We ran HSE06 on KMnO₂ (P2/c) and found that its magnetic moment is 0.00 μB per formula unit.